Compound	Space group	Functional	Result
In<sub>2</sub>HgSeS<sub>3</sub>	#1	r2SCAN+rVV10	unit cell volume (7 atoms) 183.6 Å³
ZnCdTeSe	P4/mmm	r2SCAN	unit cell volume 94.16 Å³; number of formula units Z 1; volume per atom 23.54 Å³
Rb2CuBiF6	P4/mmm	PET-MAD-S 1.6 (machine-learned potential)	unit cell volume (Z = 1) 183.1 Å³
IrCo<sub>3</sub>TaTi	#160	r2SCAN	unit cell volume (hexagonal axes, 18 atoms) 242.8 Å³; volume per atom 13.49 Å³
Ti5Co8Be3	Pm-3m	r2SCAN	unit cell volume (Z = 1) 182.1 Å³; volume per atom 11.38 Å³
potassium metatitanate	Cmcm	r2SCAN	unit cell volume 379.9 Å³; number of formula units Z 4
Ru<sub>2</sub>SnSe<sub>4</sub>	#12	r2SCAN+rVV10	unit cell volume 567.6 Å³; number of atoms in the cell 28
Ca3(BO3)2	R-3c	r2SCAN	unit cell volume (hexagonal axes) 758.3 Å³; number of formula units Z 6; volume per atom 11.49 Å³